Computed values

formula  symmetry  case  method  remark  result
alpha-SnSe  #62  substitutional Sb impurity at the Sn site  r2SCAN+rVV10 with HSE06 band edges  further charges may be stable  transition level above valence band (+1/0) 1.04 eV; transition level below conduction band (+1/0) 0.00 eV
Cs4HTeI  #107  -  r2SCAN+rVV10  -  mean Bader basin volume (Cs) 41.3 Å³; mean Bader basin volume (H) 16.9 Å³; mean Bader basin volume (Te) 66.5 Å³; mean Bader basin volume (I) 63.2 Å³
Al4GeO8  #12  Mg interstitial  r2SCAN, against HSE06's band edges  -  defect's donor level, below the conduction-band bottom 1.27 eV; defect's deepest level, from the nearer band edge 1.27 eV
Bi3AsS3  #11  -  HSE06 + spin-orbit coupling  -  undoped Seebeck coefficient (third, 300 K) -83 μV/K; undoped Seebeck coefficient (third, 600 K) -21 μV/K; undoped Seebeck coefficient (third, 900 K) 11 μV/K
C4H8MgN2O8S  #2  -  r2SCAN+rVV10  -  energy above hull 133 meV/atom; cohesive energy 4.62 eV/atom; density 1.84 g/cm³
SrCoOSe  #186  -  r2SCAN and HSE06  signs depend on the cell's orientation  piezoelectric strain coefficient (d15) 5.7 pC/N; piezoelectric strain coefficient (d31) 1.3 pC/N; piezoelectric strain coefficient (d33) 0.0 pC/N
La2YSb3  #71  -  r2SCAN+rVV10  -  interband ε2 (3 eV) 11; interband ε2 (5 eV) 10
La2Ni4CuB4  #12  -  DFT (r2SCAN)  -  interband ε2 (0.5 eV) 32; interband ε2 (0.75 eV) 22; interband ε2 (1 eV) 23; interband ε2 (1.25 eV) 28; interband ε2 (1.5 eV) 27; interband ε2 (2 eV) 20
CaRu2As2  #139  -  r2SCAN+rVV10  -  shear modulus 62 GPa; Young's modulus 158 GPa
TaV2Si6  C222  (001) surface, 6.4 Å film  DFT (LDA)  -  work function 4.31 eV
Mg4TeSe2S  #115  Te vacancy  r2SCAN+rVV10 with HSE06 band edges  -  unpaired electrons (charge +2) 0.00; unpaired electrons (charge +1) 1; unpaired electrons (charge 0) 0.00; unpaired electrons (charge -1) 1
Ca3Ni2Si7  #65  -  DFT (r2SCAN)  -  field gradient Vzz (Ni) -1.79 ×10²¹ V/m²; field gradient's asymmetry (Ni) 0.39; quadrupole coupling size (Ni) 6.99 MHz; highest NQR line (Ni) 3.58 MHz
Ga5O7(OH)  #186  -  hybrid DFT (HSE06)  -  electronic permittivity 3.62; refractive index 1.90; birefringence 0.048; reflectance below the gap 0.097; electronic polarisability 14.8 Å³ per formula unit
SrCa2Zn4  Immm  -  DFT (r2SCAN)  -  elastic constant (C11) 37.5 GPa; elastic constant (C12) 32.6 GPa; elastic constant (C13) 25.3 GPa; elastic constant (C22) 52.4 GPa; elastic constant (C23) 39.1 GPa; elastic constant (C33) 50.0 GPa
Li10B14O25Cl2  #196  -  DFT (r2SCAN)  -  mean Bader basin volume (Li) 3.2 Å³; mean Bader basin volume (B) 1.3 Å³; mean Bader basin volume (O) 13.2 Å³; mean Bader basin volume (Cl) 30.9 Å³
Ba2Pt2GaSn3  #8  -  DFT (r2SCAN)  -  elastic constant (C11) 72.4 GPa; elastic constant (C12) 37.9 GPa; elastic constant (C13) 33.9 GPa; elastic constant (C22) 114 GPa; elastic constant (C23) 66.6 GPa; elastic constant (C33) 94.0 GPa
SrAlGe  #194  -  DFT (r2SCAN)  -  states at the Fermi level 0.44 per eV per atom
CoNiSi  #62  -  DFT (r2SCAN)  -  magnetisation 0.21 T; spin polarisation at Fermi level -1 %
Re7B3  #186  -  DFT (r2SCAN)  -  colour CIELAB (L*) 80; colour CIELAB (a*) 1; colour CIELAB (b*) 4; colour CIELAB (C*) 4
CrNb2Te6  #12  -  r2SCAN+rVV10  -  electrons per atom (filled shells, Te 5p) 4.2; band centre from the Fermi level (filled shells, Te 5p) -2.81 eV
alpha-Mg2C3  -  substitutional Zn impurity at the C site (2-fold site), substitution level 1/24  DD-RSH-CAM  -  calculated widest gap near the Fermi level 1.346 eV; calculated gap between filled and empty levels 0.000 eV; net spin moment of the cell 2 μB; largest spin moment on one atom 0.295 μB
IrNiCu2(110) slab  #99  film thickness 3.7 Å  r2SCAN+rVV10  -  surface energy 2.57 J/m2
Cu2CrO5  #88  transition: Néel  HSE06 fit to orders  -  Curie-Weiss temperature by the fit to orders in HSE06 2 K
KHg(BC3N3)(CN)  #14  -  DFT (r2SCAN)  -  energy above hull 433 meV/atom; cohesive energy 5.15 eV/atom; density 2.78 g/cm³; formation energy with spin-orbit coupling 0.040 eV/atom